1. Ga7N2P5 [R3m]: r2SCAN cell volume V (hexagonal axes) 739.7 Å³, number of atoms in the cell 42, volume per atom 17.61 Å³